First-principles data

Within r2SCAN+rVV10, amorphous silicon aluminum oxynitride (Al/(Si+Al) = 0.19, N/(N+O) = 0.7) (remark: a learned potential made the glass) is found to have a mass density of 2.961 g/cc, a Young modulus of 207.634 GPa, a mean cationic coordination number ⟨CN⟩ of 4.040, an average distance between bonded atoms of 1.744 Å and an E_form of -1.622 eV/atom.